Compound; Symmetry; System; Method; Remark; Result
Fe2ZrO5; Cmcm, No. 63; at 300 K; r²SCAN+U; -; "lattice thermal conductivity κL of an individual 100 nm crystallite along the a axis 4.2 W m-1 K-1; lattice thermal conductivity along the b axis within a single 100 nm grain 3.4 W m-1 K-1; grain-interior phonon thermal conductivity parallel to c at 100 nm grain size 4.4 W m-1 K-1"
In4AlPAs4; R3m, No. 160; -3% uniaxial strain along [11-20]; PET-OMat-S (machine-learned potential); -; "E_strained − E_unstrained 6.138 meV/atom; uniaxial normal stress (compression negative) -2.386 GPa"
Ag2FeGaO4; P-3m1; at 600 K; r²SCAN+U; -; "frequency at 50% cumulative lattice thermal conductivity for 100 nm grains 114 cm-1; frequency at 90% cumulative lattice thermal conductivity for 100 nm grains 279 cm-1"
Mg2NiSn2; C2/m, No. 12; -; DFT (r2SCAN); -; "CIE L* 81; CIELAB a* -1; b* coordinate in CIELAB colour space 1; C* 1"
CaMg5Se6; C2/m, No. 12; -; hybrid DFT (HSE06); -; calculated band-gap energy 3.0 eV
holmium oxysulfate; C2/c, No. 15; at 300 K; DFT (r2SCAN); -; "lattice thermal conductivity κL 4.1 W m-1 K-1; lattice thermal conductivity κ_pure of isotopically pure material 4.1 W m-1 K-1; polycrystalline lattice thermal conductivity (100 nm grain size) 3.3 W m-1 K-1; thermal diffusivity of the lattice 1.6 mm²/s; heat capacity at constant volume (Cv) 2.52 MJ/(m³ K); anharmonic phonon line width in % of frequency (heat-capacity-weighted average) 1.7"
Au2ClF3; P-1, No. 2; -; r²SCAN+D3(BJ); -; directionally averaged hole effective mass (harmonic mean) 1.289 m0
zinc-blende ZnS; F-43m; Ag on Zn's site next to Na on Zn's site; hybrid DFT (HSE06); -; "M_tot (q = 0) 0 Bohr magnetons; M_tot (q = -1) 1 Bohr magnetons; M_tot (q = -2) 0 Bohr magnetons"
Ta3Pt4C; Pm; -; DFT (r2SCAN); -; "crystal density 18.56 g/cc; energy above the convex hull of competing phases 73 meV/atom; crystal binding energy relative to isolated atoms 7.49 eV/atom; density of states at the Fermi level 0.36 per eV per atom"
Cu2CoSiSe4; I-42m, No. 121; -; DFT (r2SCAN); doubtful: it includes the strain energy of another functional's geometry; formation energy per atom -0.3 eV/atom
TeSe5; C2; -; r²SCAN+rVV10; -; "switching energy barrier ΔE (upper limit) 58.0 meV/atom; upper limit on the depth of the polar energy well 58.0 meV/atom; upper limit on the intrinsic ferroelectric switching field Esw 7.8 MV/cm; E_nonpolar − E_polar 58.0 meV/atom"
Co3IrTe8; C2/m, No. 12; -; r²SCAN+rVV10; -; average interband ε₂ between 800 and 2500 nm 24
Sr2Ni6B; Fm-3m, No. 225; -; DFT (r2SCAN); -; "interband ε2 at 3 eV 13; interband ε2 at 5 eV 5.6"
BaPtAs; I41md, No. 109; -; r²SCAN+rVV10; -; "absolute value of the nuclear quadrupole coupling constant of arsenic 85.3 MHz; As NQR frequency ν_NQR (highest line) 43.4 MHz"
NbTeSe; R3m, No. 160; -; r²SCAN+rVV10; -; D(EF) 0.40 per eV per atom
Pt1−xRhx (x = 0.75); Fm-3m, No. 225; random mixed crystal; DFT (r2SCAN); -; "ΔE_mix -16.4 meV/atom; regular solution parameter Ω -0.088 eV per shared site; crystal density 14.83 g/cc; relative volume of mixing ΔV_mix/V_Vegard 0.0 %"
Cu3TaTe4; P-43m; temperature: 300; derived from AMSET without the carriers' screening of phonons (r²SCAN's bands fitted to HSE06's, with spin-orbit coupling), and from the phonons' Boltzmann equation (r²SCAN); -; peak n-type ZT at 600 K with the lattice thermal conductivity scaled from 300 K 0.87
ScPd2In2; P-3m1, No. 164; (0001) surface plane, 5.5 Å film; hybrid DFT (HSE06); doubtful: it includes the strain energy of another functional's geometry; surface energy σ 1.0 J m⁻²
B19 MoPt; -; at 600 K; DFT (r2SCAN); -; "force from third-order IFCs as % of that from second-order IFCs at classical thermal displacements 20; four-phonon scattering as a percentage of all scattering of heat-carrying phonons 17; coherences' conductivity κC as a percentage of total lattice thermal conductivity 1"
Ti3NbGe2C2; P3m1, No. 156; -; DFT (r2SCAN); -; "interband ε2 at 3 eV 15; interband ε2 at 5 eV 13"
C4Br4S3; P-1; on the lattice of C4Cl4S3; r²SCAN+D3(BJ); without LO-TO splitting; highest optical phonon frequency at Γ 1415 cm-1
cubic gallium arsenide (110)/pyroxene-type BiGaO3(001); -; -; r²SCAN+rVV10 with HSE06 band edges; -; "valence band offset ΔEv (positive if lower in BiGaO3) 2.29 eV; conduction band offset ΔEc (positive if lower in BiGaO3) 0.66 eV"
nickel monogermanide; P6/mmm, No. 191; (20-21) surface plane, no spin; DFT (r2SCAN); -; surface energy σ 1.1 J m⁻²
Fe4AlGe; Pmc21; -; DFT (r2SCAN); -; formation energy per atom -0.1 eV/atom